First-principles data

Within r2SCAN, Bi₄PdO₇ (C2/m) is found to have an electron effective mass along b of 0.20 mₑ and an electron effective mass along [100] of 0.45 mₑ. Ba₂Ca₂OSe₂F₂ (I4/mmm) was studied in r2SCAN, where its in-plane electron effective mass m*ab equals 0.80 mₑ and its electron effective mass along c equals 0.55 mₑ. Within r2SCAN+rVV10, BaBi2S4 (Cmcm) is found to have an electron effective mass along [100] of 0.16 mₑ, an electron effective mass along b of 0.39 mₑ and an electron effective mass along c of 1.0 mₑ. Within r2SCAN+rVV10, Cs₄PoSe (P4/mmm) is found to have an in-plane electron effective mass m*ab of 0.34 mₑ and an electron effective mass along c of 0.31 mₑ. C6H10N4 (P21/c) was studied in r2SCAN+rVV10, where its electron effective mass me* at 4° to [101̄] equals 0.98 mₑ, its electron effective mass me* at 17° to [101] equals 2.0 mₑ and its electron effective mass along b equals 43 mₑ. PbPaVO5 (C2/c) was studied in r2SCAN, where its electron effective mass me* at 4° to [101] equals 1.0 mₑ, its electron effective mass along b equals 2.6 mₑ and its electron effective mass me* at 3° to [101̄] equals 7.3 mₑ. Cr₂VI₆ (C2/m) was studied in r2SCAN+U+rVV10, where its electron effective mass along b equals 0.77 mₑ, its electron effective mass along c equals 1.4 mₑ and its effective mass of electrons normal to the (100) plane equals 10 mₑ. Within r2SCAN+rVV10, C₆H₅FN₂O₄ (Pc) is found to have an electron effective mass along c of 1.8 mₑ and an electron effective mass along b of 28 mₑ. Within r2SCAN+rVV10, Pb₃O₂(CO₃) (Pnma) is found to have an electron effective mass along b of 0.51 mₑ, an electron effective mass along c of 0.75 mₑ and an electron effective mass along [100] of 0.88 mₑ. Within r2SCAN+rVV10, C₂₂H₂₂MnN₈O₆S₂ (P1̄) is found to have an electron effective mass along [100] of 5.0 mₑ and an electron m* at 6° relative to the a–b plane normal of 26 mₑ. Within r2SCAN, Zn₂TeO₅ (C2/c) is found to have an electron effective mass along [101] of 0.27 mₑ, an electron effective mass along b of 0.29 mₑ and an electron effective mass me* at 20° to [101̄] of 0.30 mₑ. Na₃NpPu₃S₈ (R3̄m) was studied in r2SCAN+rVV10, where its in-plane electron effective mass m*ab equals 2.7 mₑ. SrCd₂MnF₈ (I4̄) was studied in r2SCAN+U, where its in-plane electron effective mass m*ab equals 0.50 mₑ and its electron effective mass along c equals 0.48 mₑ. Within r2SCAN+U+rVV10, Mn₂Ti₂O₅Br₂ (I4/mmm) is found to have an in-plane electron effective mass m*ab of 0.68 mₑ. Within r2SCAN+rVV10, C₆H₅NO₂S₃ (P2₁/c) is found to have an electron effective mass along b of 9.6 mₑ, an electron effective mass along c of 9.8 mₑ and an effective mass of electrons normal to the (100) plane of 32 mₑ. Li₂AgBiF₆ (R3) was studied in r2SCAN, where its in-plane electron effective mass m*ab equals 1.1 mₑ and its electron effective mass along c equals 0.59 mₑ. Within r2SCAN, AgHf₂TeO₈ (Cmmm) is found to have an electron effective mass along c of 2.0 mₑ, an electron effective mass along [100] of 2.3 mₑ and an electron effective mass along b of 7.9 mₑ. Within r2SCAN+rVV10, DyUSe4 (C2/m) is found to have an electron effective mass along b of 4.0 mₑ, an effective mass of electrons at an angle of 9° to the crystallographic c axis of 9.0 mₑ and an effective electron mass at 9° to the a* axis of 22 mₑ. Within r2SCAN+rVV10, SbS₂ (C2/m) is found to have an electron effective mass along b of 0.26 mₑ, a me* (3° from [100]) of 0.83 mₑ and an electron m* at 3° relative to the a–b plane normal of 1.6 mₑ. Within r2SCAN, AcCuAsH (P3m1) is found to have an in-plane electron effective mass m*ab of 0.17 mₑ and an electron effective mass along c of 0.55 mₑ. Within r2SCAN, K₃HgZn₂F₉ (P3̄m1) is found to have an in-plane electron effective mass m*ab of 0.52 mₑ and an electron effective mass along c of 0.59 mₑ. Within r2SCAN, Y₆AmO₁₂ (R3̄) is found to have an in-plane electron effective mass m*ab of 9.6 mₑ and an electron effective mass along c of 10 mₑ.